Computed values

At the r²SCAN+rVV10 level, C₁₄H₂₆N₂O₁₂Zn (space group P1̄) shows a C24 of 0.4 GPa, a C25 of -5.0 GPa, a C26 of 4.4 GPa, a C34 of -21.6 GPa, a C35 of -9.9 GPa and a C36 of 7.7 GPa.
At the r²SCAN level, Sn₂PtCa₂ (space group C2/m) shows a C11 of 103 GPa, a C12 of 34.2 GPa, a C13 of 42.4 GPa, a C22 of 113 GPa, a C23 of 48.5 GPa and a C33 of 96.9 GPa.
According to r²SCAN, RhCuS₂ (space group P2₁/m) has a C44 of 10.4 GPa, a C55 of 11.0 GPa, a C66 of 44.7 GPa, a C15 of 1.1 GPa, a C25 of -1.5 GPa and a C35 of -1.0 GPa.
According to r²SCAN, In₈IrYb₂ (space group P4/mmm) has a C11 of 120 GPa, a C12 of 32.6 GPa, a C13 of 44.4 GPa, a C33 of 102 GPa, a C44 of 40.5 GPa and a C66 of 32.4 GPa.
According to r²SCAN, InPdNiTi (space group F4̄3m) has a C11 of 179 GPa, a C12 of 149 GPa and a C44 of 61.6 GPa.
At the r²SCAN level, In₅Cu₂Sc₄ (space group P2/m) shows a C46 of 2.7 GPa.
According to r²SCAN, AuAgCuPt (space group P4mm) has a C11 of 243 GPa, a C12 of 111 GPa, a C13 of 145 GPa, a C33 of 182 GPa, a C44 of 58.9 GPa and a C66 of 36.2 GPa.
At the r²SCAN+rVV10 level, Au₃Cs₈Br₄ (space group C2/m) shows a C46 of 0.2 GPa.
At the r²SCAN level, CoCu₃Se₄ (space group P4̄3m) shows a C11 of 61.8 GPa, a C12 of 25.1 GPa and a C44 of 20.0 GPa.
According to r²SCAN, TiCrB4 (space group Immm) has a C11 of 635 GPa, a C12 of 90.7 GPa, a C13 of 109 GPa, a C22 of 657 GPa, a C23 of 87.1 GPa and a C33 of 382 GPa.
At the r²SCAN+rVV10 level, C₃H₁₄FGe₂InN₂O₇ (space group P1̄) shows a C11 of 89.3 GPa, a C12 of 23.2 GPa, a C13 of 18.0 GPa, a C22 of 47.7 GPa, a C23 of 17.7 GPa and a C33 of 32.0 GPa.
At the r²SCAN+U level, CoCuF₅ (space group C2/c) shows a C44 of 8.8 GPa, a C55 of 28.3 GPa, a C66 of 21.4 GPa, a C15 of -7.1 GPa, a C25 of 22.1 GPa and a C35 of -8.4 GPa.